Task: estimate the r²SCAN result for Cu15Zn4In [P4/mmm].
Answer: colour parameter L* 87, CIE a* 6, CIE 1976 b* coordinate 20 and CIE 1976 a,b chroma 21

Q: What does r²SCAN give for Hf2Pd9Ag [P4/mmm]?
A: The colour parameter L* is 82, the CIE a* is -6, the CIE 1976 b* coordinate is -2 and the CIE 1976 a,b chroma is 6.

Task: estimate the r²SCAN result for Nb12Ge3As [Pmmm].
Answer: colour parameter L* 80, CIE a* -1, CIE 1976 b* coordinate 2 and CIE 1976 a,b chroma 2

Q: What does r²SCAN give for BaAu2Ga [Pnma]?
A: The colour parameter L* is 78, the CIE a* is -1, the CIE 1976 b* coordinate is 6 and the CIE 1976 a,b chroma is 6.

Task: estimate the r²SCAN result for ErCoGa [Pnma].
Answer: colour parameter L* 76, CIE a* -1, CIE 1976 b* coordinate 2 and CIE 1976 a,b chroma 2

Task: estimate the r²SCAN result for InGaS2 [I4/mcm].
Answer: colour parameter L* 59, CIE a* 2, CIE 1976 b* coordinate -2 and CIE 1976 a,b chroma 3

Task: estimate the r²SCAN result for Cu2MnInS4 [I-42m].
Answer: colour parameter L* 50, CIE a* -2, CIE 1976 b* coordinate -12 and CIE 1976 a,b chroma 13

Q: What does r²SCAN give for YMg7Zn5 [Imm2]?
A: The colour parameter L* is 90, the CIE a* is 0.00, the CIE 1976 b* coordinate is 0.00 and the CIE 1976 a,b chroma is 0.00.

Task: estimate the r²SCAN result for LaPd6Sb4 [P-6m2].
Answer: colour parameter L* 74, CIE a* 4, CIE 1976 b* coordinate 5 and CIE 1976 a,b chroma 6

Task: estimate the r²SCAN result for Ca2Ni4GeP3 [P-4m2].
Answer: colour parameter L* 75, CIE a* 3, CIE 1976 b* coordinate 15 and CIE 1976 a,b chroma 16

Q: What does r²SCAN give for Mg2GaSi [P21/m]?
A: The colour parameter L* is 78, the CIE a* is -4, the CIE 1976 b* coordinate is -8 and the CIE 1976 a,b chroma is 9.

Task: estimate the r²SCAN result for Ta4Mo5 [I4/mmm].
Answer: colour parameter L* 80, CIE a* 3, CIE 1976 b* coordinate -1 and CIE 1976 a,b chroma 3

Q: What does r²SCAN give for V5Cr3 [P4/mmm]?
A: The colour parameter L* is 80, the CIE a* is -2, the CIE 1976 b* coordinate is 1 and the CIE 1976 a,b chroma is 2.

Q: What does r²SCAN give for BaPt3Au2 [P6/mmm]?
A: The colour parameter L* is 80, the CIE a* is 0.00, the CIE 1976 b* coordinate is 5 and the CIE 1976 a,b chroma is 5.

Task: estimate the r²SCAN result for NiRu3As6P2 [P2/m].
Answer: colour parameter L* 73, CIE a* -1, CIE 1976 b* coordinate 0.00 and CIE 1976 a,b chroma 1

Task: estimate the r²SCAN result for Ca4Ga3 [R-3m].
Answer: colour parameter L* 82, CIE a* 3, CIE 1976 b* coordinate 2 and CIE 1976 a,b chroma 3